- AgSe₆I₂ [P-1]: r2SCAN+rVV10 cell volume V 259.2 Å³, number of formula units Z 1
- NbN [P6₃mc]: PET-MAD-S 1.6 (machine-learned potential) cell volume V (4 atoms) 52.32 Å³
- C₄H₆CdO₆ [P-1]: r2SCAN+rVV10 cell volume V (34 atoms) 327.8 Å³, volume per atom 9.640 Å³
- ZnTeO₄ [P2₁/c]: r²SCAN cell volume V 135.1 Å³, number of formula units Z 2, volume per atom 11.26 Å³